Computed values

In4RbI5 [I4/m, #87] (+2.25% equibiaxial strain in (001)) was studied in DFT (PBEsol), where its volume per atom equals 42.9 Å³ per atom. Within r2SCAN+rVV10, Zr2SrN3 [P-3m1, #164] is found to have a spectral width of the transparent region above the lowest plasmon frequency of 0.00 eV, a width of the hyperbolic energy window of 0.00 eV, a CIELAB chroma of 26, a CIELAB L* of 40, an a* of 10 and a CIELAB b* of -25.